Formula & Symmetry & Theory & Result \\
\hline
orthorhombic TiNiGe & No. 62 & PBEsol & cell volume V (12 atoms) 162.2 Å³; volume per atom 13.52 Å³ \\
monoclinic PtCu2NiSi4 & No. 6 & PBE & cell volume V (Z = 1) 110.4 Å³ \\